Re₅FeCo₄ intermetallic (space group P4/mmm)
functional: SevenNet-l3i5 (machine-learned potential)
unit-cell volume (10 atoms): 128.3 Å³

iridium gallium sulfide (Ir₃Ga₂S₂) (space group R3̄m)
functional: r2SCAN
unit-cell volume (hexagonal axes, Z = 3): 338.9 Å³
volume per atom: 16.14 Å³

W4Ag (space group I4/m)
functional: EAM (force field)
unit-cell volume (Z = 2): 165.2 Å³

Be₃OC₂N₄ (space group P3m1)
functional: r2SCAN
unit-cell volume: 84.10 Å³
number of atoms in the cell: 10
volume per atom: 8.410 Å³

lutetium aluminum tungsten oxide (LuAlWO₆) (space group P312)
functional: PET-OMAD-S+D3(BJ) (machine-learned potential)
unit-cell volume: 101.5 Å³
number of atoms in the cell: 9

ruthenium iridium oxide (RuIrO₃) (space group R32)
functional: r2SCAN
unit-cell volume (hexagonal axes, 30 atoms): 321.3 Å³

RuPtNi2Ge4 (space group Pm)
functional: revPBE
unit-cell volume: 124.2 Å³
number of formula units Z: 1

cesium yttrium cadmium telluride (CsYCd₂Te₄) (space group C2/m)
functional: r²SCAN+rVV10
unit-cell volume: 593.1 Å³
number of atoms in the cell: 16

manganese sulfide (MnS₂) (space group P1̄)
functional: PET-OMat-S+D3(BJ) (machine-learned potential)
unit-cell volume: 187.3 Å³
number of formula units Z: 4

Zr3Ti3Te4 (space group Amm2)
functional: HSE06+D3(BJ)
unit-cell volume (20 atoms): 430.5 Å³

K2Li2SrNiAs2S2 (space group Pmma)
functional: r2SCAN
unit-cell volume: 446.6 Å³
number of atoms in the cell: 20
volume per atom: 22.33 Å³

neodymium tantalum nitride (NdTaN₂) (space group P6₃/mmc)
functional: PBE
unit-cell volume: 105.0 Å³
number of atoms in the cell: 8

bismuth protactinium sulfide (BiPa₂S₆) (space group C2/m)
functional: r²SCAN+rVV10
unit-cell volume (Z = 2): 423.0 Å³
volume per atom: 23.50 Å³

Ba₂GeSiP₄ (space group C2)
functional: r2SCAN
unit-cell volume: 420.2 Å³
number of formula units Z: 2
volume per atom: 26.26 Å³

cesium barium phosphide (CsBaP) (space group F4̄3m)
functional: r²SCAN+rVV10
unit-cell volume (Z = 4): 491.0 Å³

hafnium zirconium sulfide (Hf₂ZrS₆) (space group P3̄m1)
functional: r²SCAN+D3(BJ)
unit-cell volume (Z = 1): 201.1 Å³

tungsten chromium oxide (WCrO₄) (space group Cmmm)
functional: PBEsol
remark: not the ground state
unit-cell volume: 124.5 Å³
number of atoms in the cell: 12

VGe2 (space group Fddd)
functional: r²SCAN+rVV10
unit-cell volume: 344.8 Å³
number of atoms in the cell: 24

CdI2-type MgI₂
functional: rVV10
unit-cell volume: 103.8 Å³
number of atoms in the cell: 3

yttrium scandium sulfide (YSc₅S₆) (space group C2/m)
functional: r²SCAN+SOC
unit-cell volume: 438.2 Å³
number of formula units Z: 2

shandite-type Pb₂Pd₃Se₂
functional: r²SCAN+rVV10
unit-cell volume (hexagonal axes, Z = 3): 445.8 Å³
volume per atom: 21.23 Å³

GeSi2N4 (space group P21/m)
functional: GFN1-xTB (tight binding)
unit-cell volume (14 atoms): 165.7 Å³

Hg₂Zn₆S₆TeSe (space group Imm2)
functional: PBEsol
unit-cell volume: 707.5 Å³
number of atoms in the cell: 32
volume per atom: 22.11 Å³

strontium platinum cadmium antimonide (Sr₂Pt₃CdSb₄) (space group P4̄m2)
functional: PBEsol
unit-cell volume (10 atoms): 237.6 Å³
volume per atom: 23.76 Å³

scandium sulfide (Sc₆S₅) (space group C2/m)
functional: r2SCAN
unit-cell volume (22 atoms): 410.5 Å³

Cu₃CaSiGe₃O₁₂ (space group R3̄)
functional: HSE06
unit-cell volume (hexagonal axes, 60 atoms): 546.3 Å³
volume per atom: 9.106 Å³

chalcopyrite ZnSiSb₂
functional: r2SCAN
unit-cell volume (Z = 4): 438.6 Å³

lanthanum platinum nitride (LaPtN) (space group P4₂/mmc)
functional: BEEF-vdW
unit-cell volume (Z = 2): 112.9 Å³

HfHgGa₂ intermetallic (space group C2/m)
functional: PBEsol
unit-cell volume: 143.2 Å³
number of atoms in the cell: 8

vanadium nickel silicide (VNiSi) (space group F4̄3m)
functional: SevenNet-l3i5 (machine-learned potential)
unit-cell volume (Z = 4): 164.0 Å³

rubidium lithium mercury chloride (RbLiHgCl₄) (space group I4̄)
functional: HSEsol
unit-cell volume (Z = 2): 419.6 Å³

ZrGa6 (space group Fm-3m)
functional: PBEsol
unit-cell volume: 512.9 Å³
number of formula units Z: 4
volume per atom: 18.32 Å³